We ran EV93 on Ac2SeSCl2 in P-4m2, #115 and found that its one-third of the trace of the high-frequency dielectric tensor is 4.463, its orientationally averaged refractive index in the long-wavelength limit is 2.113 and its refractive index difference ne − no is 0.000.

When CdCN2 in R-3m, #166 is calculated with DFT-PBEsol, the one-third of the trace of the high-frequency dielectric tensor is 4.618, the orientationally averaged refractive index in the long-wavelength limit is 2.149 and the refractive index difference ne − no is 0.739.

When InMoO4F in C2/m (at 6 GPa) is calculated with r2SCAN+D3(BJ), the one-third of the trace of the high-frequency dielectric tensor is 3.370 and the orientationally averaged refractive index in the long-wavelength limit is 1.836.

When YLaO2H2 in P-4m2, #115 (periodic 2/2 multilayer) is calculated with r2SCAN+D3(BJ), the one-third of the trace of the high-frequency dielectric tensor is 4.497, the orientationally averaged refractive index in the long-wavelength limit is 2.121 and the refractive index difference ne − no is 0.007.

We ran AK13 on Na8SF6 in R-3, #148 and found that its one-third of the trace of the high-frequency dielectric tensor is 1.788, its orientationally averaged refractive index in the long-wavelength limit is 1.337 and its refractive index difference ne − no is 0.001.

We ran r2SCAN+D3(BJ)-ATM on TiO2-B (shear strain of +0.75% between the [001] and [010] directions) and found that its one-third of the trace of the high-frequency dielectric tensor is 5.533 and its orientationally averaged refractive index in the long-wavelength limit is 2.352. Experimentally, unstrained TiO2 (orthorhombic) has a refractive index of 2.586 (293 K). Experimentally, unstrained TiO2 (rutile, P42/mnm) has an electronic permittivity of 7 (single crystal, direction not clearly stated).

We ran DFT-PBEsol on ordered Cd0.25Zn0.75S0.5Se0.5 in Amm2, #38 (remark: doubtful) and found that its one-third of the trace of the high-frequency dielectric tensor is 6.903 and its orientationally averaged refractive index in the long-wavelength limit is 2.627.

When Na2LiSb in P63/mmc is calculated with DFT-PBEsol (remark: doubtful), the one-third of the trace of the high-frequency dielectric tensor is 8.462, the lattice thermal conductivity (κxx + κyy + κzz)/3 at 300 K is 2.271 W/m·K, the κph(300 K) perpendicular to the c axis is 2.424 W/m·K, the c-axis component of the lattice thermal conductivity tensor at 300 K is 1.965 W/m·K, the mean phonon thermal conductivity κph at 300 K, excluding phonon-isotope scattering is 2.284 W/m·K and the orientationally averaged refractive index in the long-wavelength limit is 2.909.